Compound  Symmetry  Functional  Result
AuSn$_{4}$ (010) on a RuO$_{2}$ (110) substrate  -  r2SCAN+rVV10  separation work 1.55 J/m^2; shortest film–substrate distance 2.14 Å; contact potential difference -1.29 eV
RbC4N5  P21/c  DFT-r2SCAN  mean phonon frequency ⟨ω⟩ for Rb atoms 72 1/cm; mean phonon frequency ⟨ω⟩ for C atoms 846 1/cm; mean phonon frequency ⟨ω⟩ for N atoms 616 1/cm
Al0.9375Ga0.0625As0.375Sb0.625/GaSb on Al0.125Ga0.875Sb(001)  -  HSE06+SOC  conduction band offset ΔE$_{c}$ (positive if lower in Al$_{0.9375}$Ga$_{0.0625}$As$_{0.375}$Sb$_{0.625}$) -0.177 eV; valence band offset ΔE$_{v}$ (positive if lower in GaSb) -0.538 eV; computed bandgap of Al$_{0.9375}$Ga$_{0.0625}$As$_{0.375}$Sb$_{0.625}$ 1.294 eV; computed bandgap of GaSb 0.579 eV
ZrRu4Al3  P4/mmm  DFT-r2SCAN  imaginary part of the dielectric constant due to interband transitions at 3 eV 15; imaginary part of the dielectric constant due to interband transitions at 5 eV 11